Computed values

As2TeSeBr2 in P1; PET-OMat-S (machine-learned potential) (remark: doubtful: it includes the strain energy of another functional's geometry); relative energy vs. the Pm ordering with 46% heteroatomic pairs: 82.62 meV per atom